Calculated properties

* α-TeO2 in P41212, #92: diffusion Monte Carlo on cohesion (with LDA's fixed nodes) diffusion Monte Carlo cohesive energy 3.50 eV atom⁻¹ [measured: cohesive energy 3.57 eV per atom (heats of formation)]